First-principles data

TaW8 in I4/mmm / vdW-DF-cx / unit-cell volume: 286.6 Å³ / number of formula units Z: 2
K2CdPbO4 in P2/m / DFT-PBEsol / unit cell volume (Z = 1): 121.6 Å³
ZrNI in R-3m / optB88-vdW / unit cell volume (hexagonal axes): 390.2 Å³ / number of atoms in the cell: 18 / volume per atom: 21.68 Å³
Mg2Al in C2/c / DFT-HSE06 / unit cell volume: 243.8 Å³ / number of atoms in the cell: 12